First-principles data

According to r2SCAN, Ag₃Cu₃P₂S₈ (No. 1) has a mean phonon frequency (Ag) of 70 cm-1, a mean phonon frequency (Cu) of 111 cm-1, a mean phonon frequency (P) of 374 cm-1 and a mean phonon frequency (S) of 263 cm-1. At the r2SCAN level, La₄VOSe₆ (No. 186) shows a mean phonon frequency (La) of 107 cm-1, a mean phonon frequency (V) of 179 cm-1, a mean phonon frequency (O) of 331 cm-1 and a mean phonon frequency (Se) of 133 cm-1.